According to PET-MAD-S 1.6 (machine-learned potential), TiZr2Cu (P4mm) has a cell volume V (Z = 1) of 74.96 Å³ and a volume per atom of 18.74 Å³. According to GGA-PBE, LiGaTe2 (R3m) has a cell volume V (hexagonal axes) of 367.5 Å³, a number of atoms in the cell of 12 and a volume per atom of 30.63 Å³. According to r2SCAN meta-GGA, Hf2CSb2 (P-3m1) has a cell volume V (5 atoms) of 107.0 Å³. According to r2SCAN meta-GGA, MgGeAsP (I212121) has a cell volume V of 372.0 Å³ and a number of atoms in the cell of 16. According to r2SCAN meta-GGA, LaAuSn (P63mc) has a cell volume V of 158.2 Å³ and a number of atoms in the cell of 6. According to r2SCAN meta-GGA, Hg3Be3Se4Te2 (P3m1) has a cell volume V (Z = 1) of 297.9 Å³. At the GGA-PBEsol level, Li4(BH4)Cl3 (Cc) shows a cell volume V (48 atoms) of 667.7 Å³. According to r2SCAN meta-GGA, BiSbAsF9 (C2) has a cell volume V of 765.1 Å³ and a number of formula units Z of 4. At the HSEsol level, Zn2TeSe (P-4m2) shows a cell volume V of 100.3 Å³, a number of formula units Z of 1 and a volume per atom of 25.07 Å³. According to r²SCAN+U+rVV10, Ti2SnO4 (C2/m) has a cell volume V of 361.8 Å³ and a number of atoms in the cell of 28. At the rev-vdW-DF2 level, WSbI (P-6m2) shows a cell volume V (6 atoms) of 144.6 Å³. According to r²SCAN+D3(BJ), AsSe4SF (P1) has a cell volume V (Z = 1) of 177.8 Å³ and a volume per atom of 25.40 Å³. According to r2SCAN meta-GGA, ScAl3C3 (Pbca) has a cell volume V (Z = 8) of 646.8 Å³. According to r²SCAN+rVV10, LiSH (P4/nmm) has a cell volume V of 96.30 Å³ and a number of formula units Z of 2. At the r2SCAN meta-GGA level, Ca3Pd8Ag (R3m) shows a cell volume V (hexagonal axes) of 655.9 Å³ and a number of formula units Z of 3. At the r²SCAN+SOC level, V3W2 (R-3m) shows a cell volume V (hexagonal axes, Z = 3) of 213.8 Å³. According to r²SCAN+D3(BJ), GaAl3N4 (R3m) has a cell volume V (hexagonal axes, 24 atoms) of 253.6 Å³. At the r²SCAN+rVV10 level, C20H20AgF6N4P (I-4) shows a cell volume V (Z = 2) of 1049 Å³ and a volume per atom of 10.09 Å³. According to PET-OMAD-S (machine-learned potential), CdHgS2 (Cm) has a cell volume V (16 atoms) of 400.3 Å³. At the SevenNet-l3i5 (machine-learned potential) level, La2YLuO6 (P3m1) shows a cell volume V (10 atoms) of 149.4 Å³. At the GGA-PBEsol level, CoGe (Pnma) shows a cell volume V of 101.1 Å³ and a number of atoms in the cell of 8. At the GGA-PBE level, Sr4Nb2O9 (P-3m1) shows a cell volume V (Z = 1) of 235.9 Å³. At the PET-OMat-S (machine-learned potential) level, Ti2P2TeSe (Imm2) shows a cell volume V of 215.1 Å³ and a number of formula units Z of 2. At the r2SCAN meta-GGA level, MgIn2N2 (R-3m) shows a cell volume V (hexagonal axes) of 218.4 Å³, a number of atoms in the cell of 15 and a volume per atom of 14.56 Å³.